Simulation summary

According to r2SCAN meta-GGA, Sr2NbO4 (I4/mmm) has a contrast of the reflectance between polarisations at 633 nm of 8 points, a mean ε2 of the transitions between bands from 800 to 2500 nm of 1.8, a mean absorption of a small sphere in water from 700 to 1350 nm of 27.4 μm² per μm³ and a mean absorption of a small sphere in water from 400 to 700 nm of 4.0 μm² per μm³.